Calculated properties

Compound & Symmetry & Theory & Result \\
\hline
tetragonal CsRbOsCl$_{4}$Br$_{2}$ & I$\bar{4}$m2, #119 & DFT-r2SCAN & unit cell volume 551.8 Å³; number of atoms in the cell 18 \\
MgTl2SiTe4 & I-42m & DFT (LDA) & conventional cell volume 463.6 Å³; number of atoms in the cell 16; volume per atom 28.98 Å³ \\
triclinic KInP & P$\bar{1}$, #2 & r2SCAN+D3(BJ) & conventional cell volume (Z = 2) 170.9 Å³ \\
Pb3HfSn2O9 & Cmmm & DFT-r2SCAN & unit cell volume 411.8 Å³; number of formula units Z 2; volume per atom 13.73 Å³ \\
pseudobrookite Fe$_{2}$TiO$_{5}$ & - & r2SCAN+U & unit cell volume 366.7 Å³; number of formula units Z 4; volume per atom 11.46 Å³ \\
In6Te3SeS2 & P1 & r2SCAN+D3(BJ) & volume of the unit cell (12 atoms) 351.8 Å³; volume per atom 29.32 Å³ \\
Pd3Bi2Te2 & C2/m & r2SCAN+rVV10 & unit cell volume (Z = 4) 658.3 Å³ \\
orthorhombic NiAuSn$_{8}$ & C222, #21 & DFT-r2SCAN & conventional cell volume 481.8 Å³; number of atoms in the cell 20; volume per atom 24.09 Å³ \\